When a vacant O site (Va_O) in K2NiF4-type calcium orthosilicate (Wyckoff position 4c at (0, 0.5, 0), growth conditions giving the defect its lowest formation energy) is calculated with r2SCAN with HSE06 band edges (remark: further charges may be stable), the defect formation energy E^f for a mid-gap Fermi level is 0.49 eV.

When a N interstitial (Nᵢ) in Mg₃WN₄ (Pmn2₁) (optimal growth conditions for forming the defect) is calculated with r2SCAN with HSE06 band edges (remark: further charges may be stable), the defect formation energy E^f for a mid-gap Fermi level is 3.84 eV.